Simulation summary

## NbZr2TiSi4 [Pm]
PET-OMAD-S (machine-learned potential) results
cell volume: 256.8 Å³
number of formula units Z: 2
volume per atom: 16.05 Å³

## anti-CdCl2-type Y$_{2}$C
PET-OMAD-S (machine-learned potential) results
cell volume (hexagonal axes): 200.2 Å³
number of formula units Z: 3
volume per atom: 22.24 Å³

## Cd$_{2}$SnGeAs$_{4}$ [I$\bar{4}$]
PET-OMat-S (machine-learned potential) results
cell volume (16 atoms): 447.7 Å³

## Y$_{2}$Cu$_{4}$InGe$_{3}$ [P$\bar{4}$m2]
r2SCAN results
cell volume: 174.5 Å³
number of formula units Z: 1